Simulation summary

| crystal | space group | method | remark | result |
|---|---|---|---|---|
| Si-Y-O-N glass (cation ratio Si:Y = 90:10, N/(N+O) = 0.08) | - | HSE06 | a learned potential made the glass | calculated band gap including tail states 5.010 eV |
| Y$_{4}$GaC$_{2}$Bi | P-6m2 | r2SCAN | - | unscreened Drude plasma energy 4.09 eV; unscreened plasma energy (minimum over polarisation directions) 0.31 eV; lowest plasmon frequency 5.36 eV; solar-weighted absorptance of an optically thick sample 50 %; visible light transmission (VLT) through a 10 nm film 37 %; width of the hyperbolic region 0.51 eV |
| NiCoMnSi | F-43m | r2SCAN | - | modulus of rigidity 96.5 GPa; modulus of elasticity in tension 248 GPa; Poisson ratio 0.29; density ρ 7.30 g/cm³; hydrostatic bulk modulus 193 GPa; Ranganathan–Ostoja-Starzewski anisotropy index 1.0 |
| Y6GaS4 | Cmcm | r2SCAN | - | ε$_{1}$ at 633 nm -5.3; imaginary part of the dielectric function at 633 nm 12 |
| Ga$_{2}$Ba$_{2}$Ge$_{2}$P | C2/m | r2SCAN | - | imaginary part of the dielectric constant due to interband transitions at 3 eV 15; imaginary part of the dielectric constant due to interband transitions at 5 eV 7.8 |
| ZrGe$_{2}$ | Cmcm | r2SCAN | - | 0 K compliance matrix element S$_{11}$ 5.92 1/TPa; 0 K compliance matrix element S$_{22}$ 7.00 1/TPa; 0 K compliance matrix element S$_{33}$ 5.12 1/TPa; 0 K compliance matrix element S$_{12}$ -1.78 1/TPa; 0 K compliance matrix element S$_{13}$ -1.47 1/TPa; 0 K compliance matrix element S$_{23}$ -1.37 1/TPa |
| FeCsO$_{2}$ | C2/c | r2SCAN+U, by a search for non-collinear orders | - | total magnetization from a noncollinear calculation 0.00 μB per formula unit |
| HgCuTl$_{2}$Br$_{5}$ | Cmc2$_{1}$ | r2SCAN+rVV10 | - | convex hull distance ΔE$_{hull}$ 21 meV per atom; cohesive energy 2.57 eV/atom; density ρ 6.77 g/cm³; formation energy with SOC -0.637 eV/atom |